| Crystal | Symmetry | Functional | Remark | Result |
|---|---|---|---|---|
| BiIn2Au2Sb | P-4m2 | HSE | - | unit cell volume 154.2 Å³; number of formula units Z 1; volume per atom 25.71 Å³ |
| SiSn | P63mc | r²SCAN | - | unit-cell volume 108.7 Å³; number of formula units Z 2; volume per atom 27.16 Å³ |
| Mo2Ti3GeC4 | P63/mmc | r²SCAN | - | cell volume (Z = 2) 225.8 Å³; volume per atom 11.29 Å³ |
| Li2SnO3 (lithium stannate) | C2/c | LDA | - | cell volume V 277.5 Å³; number of atoms in the cell 24; volume per atom 11.56 Å³ |
| AuCa2Si3 | Fmmm | r²SCAN | - | unit-cell volume (Z = 8) 1019 Å³ |
| SnCuNi2 | F-43m | MACE-MPA-0 (machine-learned potential) | - | volume of the conventional unit cell (Z = 4) 214.0 Å³; volume per atom 13.38 Å³ |
| Al3Ru2 | I4/mmm | GGA-PBEsol | - | cell volume V 134.5 Å³; number of atoms in the cell 10; volume per atom 13.45 Å³ |
| Al4IrSrSi2 | P4/mmm | r2SCAN-L | - | conventional cell volume 147.1 Å³; number of atoms in the cell 8; volume per atom 18.38 Å³ |
| Na2BrCl | P4/mmm | GGA-PBE | - | cell volume V 101.1 Å³; number of formula units Z 1; volume per atom 25.27 Å³ |
| Al3CoY3Si2 | P-62m | SevenNet-0 (machine-learned potential) | - | cell volume (Z = 1) 172.0 Å³ |
| Pt3ZrS4Se4 | P3m1 | rVV10 | - | unit cell volume (12 atoms) 261.7 Å³; volume per atom 21.81 Å³ |
| AgPS2 | C2/c | r²SCAN | - | volume of the conventional unit cell 713.6 Å³; number of atoms in the cell 32 |
| AlIn2 | C2/c | PET-MAD-S 1.6 (machine-learned potential) | doubtful | unit cell volume 276.4 Å³; number of atoms in the cell 12; volume per atom 23.03 Å³ |
| Rh3Np | R-3m | LDA | - | cell volume (hexagonal axes, 12 atoms) 181.9 Å³ |
| MoWSe3Te | P3m1 | PBE+D3(BJ) | - | unit cell volume (6 atoms) 124.6 Å³; volume per atom 20.76 Å³ |
| ScSe2 | C2/m | r²SCAN | - | unit cell volume 293.4 Å³; number of atoms in the cell 12; volume per atom 24.45 Å³ |